DFT results

1. Y$_2$PtIn (space group P4/mmm): r2SCAN In 5p PDOS per atom integrated over occupied states 2.3, occupied In 5p band centre relative to E$_F$ -2.09 eV
2. SnI$_2$O$_6$F$_2$ (space group P2$_1$): r2SCAN+rVV10 O 2p PDOS per atom integrated over occupied states 4.9, VBM-referenced center of mass of the occupied O 2p partial DOS -2.12 eV, F 2p PDOS per atom integrated over occupied states 5.6, VBM-referenced center of mass of the occupied F 2p partial DOS -2.97 eV
3. Ni$_8$Ge$_2$B$_3$ (space group Pmmn): r2SCAN B 2p PDOS per atom integrated over occupied states 2.8, occupied B 2p band centre relative to E$_F$ -5.49 eV
4. HfFeAs (space group Pnma): r2SCAN As 4p PDOS per atom integrated over occupied states 3.8, occupied As 4p band centre relative to E$_F$ -5.18 eV